With SCAN, we obtain for ScZrW4 in F-43m, cubic a cell volume V of 433.7 Å³ and a number of atoms in the cell of 24.
Calculations on Co2Cu3Al3 in Pmmm, orthorhombic with PET-OMat-S (machine-learned potential) yield a cell volume V of 98.43 Å³, a number of atoms in the cell of 8 and a volume per atom of 12.30 Å³.